Simulation summary

1. Heusler LiAg2Sn in Fm-3m: PBEsol ΔE_f -0.25 eV atom⁻¹
2. Ca₂Ga₂As in P-3m1: r2SCAN ΔE_f -0.87 eV atom⁻¹
3. PdGa₂Te₄ in I4/m, treated as non-magnetic: r2SCAN ΔE_f -0.38 eV atom⁻¹
4. CaIrSb in F-43m: PBEsol ΔE_f -0.40 eV atom⁻¹
5. Ag₂BaSiO₄ in I-42m: HSE06 ΔE_f -1.89 eV atom⁻¹
6. YRh2Bi in Fm-3m: r2SCAN ΔE_f -0.55 eV atom⁻¹
7. Rb₂K₅BH₄ in I-4m2: PBEsol ΔE_f -0.17 eV atom⁻¹
8. BaICl in Pnma: r2SCAN+rVV10 ΔE_f -2.62 eV atom⁻¹
9. Ti4Ta7C7F2 in P3m1: r2SCAN+rVV10 ΔE_f -1.22 eV atom⁻¹
10. Li₂AlCrO₄ in C2/m: r2SCAN+U ΔE_f -2.72 eV atom⁻¹
11. KMoF₄ in C2/c: r2SCAN ΔE_f -2.78 eV atom⁻¹
12. ZnZrNI₃ in Pmmn: r2SCAN+rVV10 ΔE_f -1.15 eV atom⁻¹
13. Pb₂SnO₄ in P4₂/mbc: r2SCAN ΔE_f -1.54 eV atom⁻¹
14. CsNbMo₂S₃ in P2₁/m: r2SCAN+rVV10 ΔE_f -0.98 eV atom⁻¹
15. PbSO4 in I41/a: r2SCAN ΔE_f -1.56 eV atom⁻¹ [experiment: PbSO4 (BaSO4 type, Pnma): formation enthalpy -219.9 kcal/mol (298 K)]
16. ScFeGe in P-62m: PBE ΔE_f -0.56 eV atom⁻¹